Simulation summary

Compound & Space group & System & Theory & Remark & Result & measured \\
\hline
AgZn3 & Pmm2 & - & DFT-r2SCAN & - & formation energy -0.03 eV per atom & AgZn3 (P63/mmc): formation enthalpy = -21.8 kJ/mol (298 K) \\
C$_{2}$H$_{3}$InO$_{5}$ & I$\bar{4}$2d & - & r2SCAN and r2SCAN+rVV10 & signs depend on the cell's orientation & ions' part of the Pockels coefficient (r41) 0.28 pm/V; ions' part of the Pockels coefficient (r63) 0.20 pm/V & - \\
SrAl$_{2}$As$_{2}$O$_{7}$ & R32 & (10$\bar{1}$1)-oriented surface, alternate slab termination & DFT-r2SCAN & may be polar & surface energy 1.33 J/m² & - \\
rocksalt cerium monosulfide & - & - & DFT-r2SCAN & - & bulk modulus 75 GPa & bulk modulus = 82 GPa (powder, isothermal, static compression) \\
intermetallic V$_{3}$W & Immm & - & DFT-r2SCAN & - & mean Bader basin volume (V) 11.8 Å³; mean Bader basin volume (W) 20.3 Å³ & - \\
MgCdZn3Te5 & Imm2 & - & HLE17 & - & electron effective mass 0.15 electron masses & - \\
BaThBr6 & Pmma & - & r2SCAN+rVV10 & - & field gradient Vzz (Ba) 5.67 ×10²¹ V/m²; field gradient's asymmetry (Ba) 0.41; quadrupole coupling size (Ba) 32.4 MHz; highest NQR line (Ba) 16.6 MHz; field gradient Vzz (Th) 11.0 ×10²¹ V/m²; field gradient's asymmetry (Th) 0.36 & - \\
Ag$_{2}$ZnSiTe$_{4}$ & I$\bar{4}$ & - & r2SCAN + SOC & The undoped crystal's own electrons and holes change the coefficient by 10 μV/K or more up to 10¹⁸ per cm³ at 900 K, and the second set's often at heavier doping and lower temperature too. Those values hang on the gap, and on giving electrons and holes the same relaxation time. r2SCAN usually makes a gap too narrow. HSE06 gives these bands a gap of 1.38 eV & undoped Seebeck coefficient (600 K) -308 μV/K; undoped Seebeck coefficient (900 K) -134 μV/K & - \\
TaGe$_{2}$ (tantalum digermanide) & Pnma & using the MoGe$_{2}$ cell parameters & DFT-r2SCAN & - & density of states within about 0.4 eV of the Fermi level 0.429 states/eV per atom; shear modulus (Hill average) 115.5 GPa; Young's modulus (Hill average) 292.7 GPa; Poisson's ratio (Hill average) 0.267; longitudinal speed of sound in a polycrystal 5.623 km/s; transverse speed of sound in a polycrystal 3.169 km/s & - \\
Sb2S3 & R-3m & electrons & r2SCAN + SOC & The undoped crystal's own electrons and holes change the coefficient by 10 μV/K or more up to 10¹⁸ per cm³ at 600 K and up to 10¹⁹ at 900 K, and the second set's often at heavier doping and lower temperature too. Those values hang on the gap, and on giving electrons and holes the same relaxation time. r2SCAN usually makes a gap too narrow. HSE06 gives these bands a gap of 0.70 eV & Seebeck coefficient at 900 K (doping 1e+18 per cm³) -78 μV/K; Seebeck coefficient at 900 K (doping 1e+19 per cm³) -244 μV/K; Seebeck coefficient at 900 K (doping 1e+20 per cm³) -147 μV/K & - \\
Rb2CaMgSb2 & P-4m2 & - & DFT-r2SCAN & - & volume 37.5 Å³ per atom & - \\
Sr$_{4}$Cu$_{2}$WMoO$_{12}$ & P4/m & temperature: 300 K & DFT-r2SCAN & - & lattice thermal conductivity within one 100 nm grain (a) 2.1 W/(m K); lattice thermal conductivity within one 100 nm grain (b) 2.1 W/(m K); lattice thermal conductivity within one 100 nm grain (c) 1.7 W/(m K) & - \\
Ba2AlNbO6 & Fm-3m & +3% uniaxial strain along [111], other dimensions held & DFT-PBEsol & - & energy relative to the unstrained cell 11.41 meV/atom; uniaxial stress, positive in tension 9.474 GPa & - \\
uranium cobalt boride (UCo$_{2}$B$_{2}$) & I4/mmm & - & DFT-r2SCAN & - & bulk modulus 148 GPa & - \\
thallium actinium bismuth oxide (TlAcBi$_{2}$O$_{6}$) & R3 & - & DFT-r2SCAN & - & energy above hull 108 meV/atom; cohesive energy 4.41 eV/atom; density 9.37 g/cm³; formation energy with spin-orbit coupling -1.587 eV/atom & - \\
lithium lead cerium selenide (LiPbCeSe$_{3}$) & P2$_{1}$/m & - & r2SCAN+rVV10 & - & sizes of spin moments (with spin-orbit coupling, Ce) 0.99 μB & - \\
trigonal SiO$_{2}$(10$\bar{1}$0) covered by 4H SiC(11$\bar{2}$0) & - & - & r2SCAN+rVV10 with HSE06 band edges & - & valence offset (film less substrate) 3.00 eV; conduction offset (film less substrate) -1.72 eV & - \\
intermetallic Ti$_{2}$In & Cmcm & (010)-oriented surface, film 14.4 angstroms in thickness & HSEsol & doubtful: it includes the strain energy of another functional's geometry & surface energy 1.71 J/m² & - \\
beta-K2SO4-type barium orthosilicate & - & - & DFT-r2SCAN & - & elastic constant (C11) 165 GPa; elastic constant (C12) 56.5 GPa; elastic constant (C13) 54.7 GPa; elastic constant (C22) 128 GPa; elastic constant (C23) 47.1 GPa; elastic constant (C33) 120 GPa & - \\
gamma-Ag2WO4 & Fd-3m & - & DFT-r2SCAN & - & field gradient Vzz (Ag) 4.68 ×10²¹ V/m²; field gradient's asymmetry (Ag) 0.00; field gradient Vzz (W) 0.00 ×10²¹ V/m²; field gradient Vzz (O) 2.45 ×10²¹ V/m²; field gradient's asymmetry (O) 0.00; quadrupole coupling size (O) 1.51 MHz & - \\
YF$_{3}$ (yttrium fluoride) & Pm$\bar{3}$m & - & DFT-HSE06 & - & theoretical least direct gap 9.69 eV; theoretical band gap with spin-orbit coupling 9.25 eV & - \\
Au$_{2}$SiTe$_{3}$ & Cc & - & r2SCAN+rVV10 & - & elastic constant (C46) -3.3 GPa & - \\
intermetallic Pd$_{2}$CuZn$_{5}$ & I4/mmm & - & DFT-r2SCAN & - & reflectance (450 nm) 57 %; reflectance (550 nm) 77 %; reflectance (633 nm) 82 %; reflectance (650 nm) 81 % & - \\
strontium aluminum molybdenum oxide (Sr$_{3}$Al$_{2}$MoO$_{9}$) & P$\bar{3}$m1 & temperature: 300 K & DFT-r2SCAN & - & frequency below which heat is carried (50%) 98 cm-1; frequency below which heat is carried (90%) 340 cm-1 & - \\